Simulation summary

r²SCAN+rVV10 with HSE06 band edges gives O on As's site in BaAgAs (space group P63/mmc) a unpaired electrons (charge +1) of 0.00, a unpaired electrons (charge 0) of 1 and a unpaired electrons (charge -1) of 0.00.